compound  space group  functional  result  lab value
Magnéli phase V6O11  -  harmonic phonons (r2SCAN+U, with PBEsol+U's Born charges)  upper limit over lower limit of the lowest-frequency gap in the r2SCAN+U phonon spectrum (set to 1 without a gap) 1; zero-point energy (r2SCAN+U) 72.6 meV/atom; phonon entropy at 298 K calculated with r²SCAN+U 265 J/(mol K); harmonic isochoric heat capacity at 298 K from r2SCAN with a Hubbard U correction 313 J/(mol K)  standard entropy 322.38 J/(mol K) (298 K)
LaCu2O4  C2/c  r2SCAN+U, harmonic  upper limit over lower limit of the lowest-frequency gap in the r2SCAN+U phonon spectrum (set to 1 without a gap) 1; zero-point energy (r2SCAN+U) 60.8 meV/atom; phonon entropy at 298 K calculated with r²SCAN+U 144.2 J/(mol K)  -